Calculated properties

Crystal; Symmetry; Theory; Remark; Highest zone-center phonon frequency [cm⁻¹]
RbInSe (rubidium indium selenide); Cmcm, No. 63; DFT-HSE06; without LO-TO splitting; 183